monoclinic Bi₂MnGaO₆ (space group Pc, monoclinic)
functional: r²SCAN+U+rVV10
conventional cell volume (Z = 2): 257.6 Å³

B2 ScAl
functional: MACE-MPA-0 (machine-learned potential)
conventional cell volume (Z = 1): 39.12 Å³

Na2Ag2STe (space group P4mm)
functional: PET-MAD-S 1.6 (machine-learned potential)
conventional cell volume (6 atoms): 136.4 Å³

omega-zirconium (space group P6/mmm, hexagonal)
functional: PBE
conventional cell volume (3 atoms): 69.38 Å³
volume per atom: 23.13 Å³